First-principles data

compound; space group; system; method; remark; result
C8H6Cl2O4; Pnma; S on O's site, site 8d at 0.1 0.1 0.12, in equilibrium with the phases into which the crystal would decompose; r²SCAN+rVV10 with HSE06 band edges; Its formation energy is below zero at every Fermi level, so either the crystal takes up this defect in bulk, or a competing phase that would limit it isn't listed; formation energy in the 0 charge state with the Fermi level at the valence band maximum -0.39 eV
Zn5TeSe4; I-4m2; F on Se's site, site 4f at 0 0.5 0.05, in the growth that favours it most; r²SCAN with HSE06 band edges; -; "formation energy in the +1 charge state with the Fermi level at the valence band maximum 0.17 eV; formation energy in the -1 charge state with the Fermi level at the valence band maximum 3.38 eV"
antimonselite (Sb₂Se₃); -; C incorporated on the Sb sublattice, 4c site (0.36, 0.25, 0.96), most favorable growth conditions for this defect; r²SCAN+rVV10 with HSE06 band edges; -; "formation energy in the +1 charge state with the Fermi level at the valence band maximum 2.27 eV; formation energy in the 0 charge state with the Fermi level at the valence band maximum 3.21 eV; formation energy in the -1 charge state with the Fermi level at the valence band maximum 4.46 eV"
Ba₅Pt₂O₉; P321; vacancy on the Pt sublattice, 2d (1/3, 2/3, z) with z = 0.9, growth limit where the defect's ΔHf is lowest; r²SCAN with HSE06 band edges; -; "formation energy in the +1 charge state with the Fermi level at the valence band maximum 3.38 eV; formation energy in the -4 charge state with the Fermi level at the valence band maximum 8.30 eV"
CdPtGeO₅; C2/c; vacancy on the Ge sublattice, chemical potentials set by the host's decomposition products; r²SCAN with HSE06 band edges; -; formation energy in the -4 charge state with the Fermi level at the valence band maximum 7.70 eV
ordered BeTe₀.₆Se₀.₄; I4̄m2; N incorporated on the Se sublattice, Δμ at the growth limit of lowest defect ΔHf; r²SCAN with HSE06 band edges; -; "formation energy in the 0 charge state with the Fermi level at the valence band maximum 2.61 eV; formation energy in the -1 charge state with the Fermi level at the valence band maximum 2.72 eV"
SrBi₆O₄(PO₄)₄; P1̄; O self-interstitial, Δμ at the growth limit of lowest defect ΔHf; r²SCAN with HSE06 band edges; -; "formation energy in the +4 charge state with the Fermi level at the valence band maximum -0.11 eV; formation energy in the +3 charge state with the Fermi level at the valence band maximum 0.23 eV; formation energy in the +2 charge state with the Fermi level at the valence band maximum 0.97 eV; formation energy in the +1 charge state with the Fermi level at the valence band maximum 1.79 eV; formation energy in the 0 charge state with the Fermi level at the valence band maximum 2.77 eV; formation energy in the -1 charge state with the Fermi level at the valence band maximum 5.37 eV"
ZnSeO₃; Pnma; C incorporated on the O sublattice, 8d site (0.19, 0.08, 0.37), growth conditions most favorable to the defect; r²SCAN with HSE06 band edges; further charges may be stable; formation energy in the -2 charge state with the Fermi level at the valence band maximum 12.41 eV
zinc blende InAs; -; La incorporated on the In sublattice, Δμ at the growth limit of lowest defect ΔHf; r²SCAN+rVV10 with HSE06 band edges; -; "formation energy in the +2 charge state with the Fermi level at the valence band maximum 2.33 eV; formation energy in the 0 charge state with the Fermi level at the valence band maximum 2.09 eV"
AuAlTe₂; P4₂/m; H in an interstitial position, Δμ at the growth limit of lowest defect ΔHf; r²SCAN+rVV10 with HSE06 band edges; -; "formation energy in the +1 charge state with the Fermi level at the valence band maximum 0.72 eV; formation energy in the 0 charge state with the Fermi level at the valence band maximum 1.89 eV; formation energy in the -1 charge state with the Fermi level at the valence band maximum 3.10 eV"
Al4SnSe7; Pc; interstitial H, in the growth that favours it most; r²SCAN+rVV10 with HSE06 band edges; -; "formation energy in the +1 charge state with the Fermi level at the valence band maximum 0.10 eV; formation energy in the -1 charge state with the Fermi level at the valence band maximum 3.34 eV"
spinel MgSc₂S₄; -; Mg self-interstitial, Δμ at the growth limit of lowest defect ΔHf; r²SCAN with HSE06 band edges; further charges may be stable; "formation energy in the +2 charge state with the Fermi level at the valence band maximum -2.82 eV; formation energy in the +1 charge state with the Fermi level at the valence band maximum -0.28 eV"
monoclinic AlNbO₄; -; H in an interstitial position, Δμ at the growth limit of lowest defect ΔHf; r²SCAN with HSE06 band edges; -; "formation energy in the +1 charge state with the Fermi level at the valence band maximum -2.41 eV; formation energy in the 0 charge state with the Fermi level at the valence band maximum 1.50 eV; formation energy in the -1 charge state with the Fermi level at the valence band maximum 6.08 eV"
ordered Mg₀.₇₅Zn₀.₂₅O; P4/mmm; Mg self-interstitial, Δμ at the growth limit of lowest defect ΔHf; r²SCAN with HSE06 band edges; further charges may be stable; formation energy in the +2 charge state with the Fermi level at the valence band maximum 2.01 eV
alpha-GeTe; R3m; Cl in an interstitial position, Δμ at the growth limit of lowest defect ΔHf; r²SCAN+rVV10 with HSE06 band edges; -; "formation energy in the +3 charge state with the Fermi level at the valence band maximum 3.27 eV; formation energy in the +2 charge state with the Fermi level at the valence band maximum 2.74 eV; formation energy in the +1 charge state with the Fermi level at the valence band maximum 2.33 eV"
LaY₇O₁₂; C2/c; vacancy on the O sublattice, at (0.13, 0.36, 0.03), Wyckoff 8f, defect E_form minimized over allowed chemical potentials; r²SCAN with HSE06 band edges; -; "formation energy in the +2 charge state with the Fermi level at the valence band maximum -6.40 eV; formation energy in the +1 charge state with the Fermi level at the valence band maximum -3.37 eV; formation energy in the 0 charge state with the Fermi level at the valence band maximum 0.76 eV; formation energy in the -1 charge state with the Fermi level at the valence band maximum 5.86 eV; formation energy in the -2 charge state with the Fermi level at the valence band maximum 11.19 eV"
Ca5Al2P6; Pbam; Ge on P's site, site 4h at 0.01 0.41 0.5, in the growth that favours it most; r²SCAN with HSE06 band edges; -; "formation energy in the +1 charge state with the Fermi level at the valence band maximum 0.68 eV; formation energy in the 0 charge state with the Fermi level at the valence band maximum 0.87 eV; formation energy in the -1 charge state with the Fermi level at the valence band maximum 1.54 eV"
Hf2RuPdBi2; I-42d; Pd vacancy, in the growth that favours it most; r²SCAN with HSE06 band edges; -; formation energy in the 0 charge state with the Fermi level at the valence band maximum 1.26 eV
Ag3P11; Cm; C on P's site, site 4b at 0.33 0.28 0.27, in the growth that favours it most; r²SCAN with HSE06 band edges; -; "formation energy in the 0 charge state with the Fermi level at the valence band maximum 2.10 eV; formation energy in the -1 charge state with the Fermi level at the valence band maximum 2.15 eV"
ordered Mg₀.₂Cd₀.₈S; I4̄; In incorporated on the Cd sublattice, Δμ at the growth limit of lowest defect ΔHf; r²SCAN+rVV10 with HSE06 band edges; -; "formation energy in the +1 charge state with the Fermi level at the valence band maximum -1.79 eV; formation energy in the 0 charge state with the Fermi level at the valence band maximum 0.76 eV"
Zn₂WO₄; C2/c; Li incorporated on the Zn sublattice, Δμ at the growth limit of lowest defect ΔHf; r²SCAN with HSE06 band edges; -; "formation energy in the +1 charge state with the Fermi level at the valence band maximum -0.05 eV; formation energy in the 0 charge state with the Fermi level at the valence band maximum 0.95 eV; formation energy in the -1 charge state with the Fermi level at the valence band maximum 1.74 eV"
BeCdSn₂As₄; I4̄; vacancy on the As sublattice, Δμ at the growth limit of lowest defect ΔHf; r²SCAN+rVV10 with HSE06 band edges; further charges may be stable; "formation energy in the 0 charge state with the Fermi level at the valence band maximum 1.38 eV; formation energy in the -1 charge state with the Fermi level at the valence band maximum 1.68 eV"
CaGaO(BO₃); Ccc2; Li incorporated on the Ca sublattice, Δμ at the growth limit of lowest defect ΔHf; r²SCAN with HSE06 band edges; -; "formation energy in the +1 charge state with the Fermi level at the valence band maximum 2.25 eV; formation energy in the 0 charge state with the Fermi level at the valence band maximum 2.39 eV; formation energy in the -1 charge state with the Fermi level at the valence band maximum 4.40 eV"
C₄H₄BrN₂NaO₃; C2/c; F incorporated on the O sublattice, Wyckoff position 8f (0.15, 0.36, 0.86), chemical potentials set by the host's decomposition products; r²SCAN+rVV10 with HSE06 band edges; -; "formation energy in the +1 charge state with the Fermi level at the valence band maximum 0.64 eV; formation energy in the 0 charge state with the Fermi level at the valence band maximum 2.48 eV; formation energy in the -1 charge state with the Fermi level at the valence band maximum 4.50 eV"